DFT results

Compound	Space group	Functional	Result
Ag4Pd	Ccce	DFT-PBEsol	cell volume 361.4 Å³; number of atoms in the cell 20
YZnIn₂	C2/m	r2SCAN+D3(BJ)-ATM	cell volume (8 atoms) 176.5 Å³; volume per atom 22.06 Å³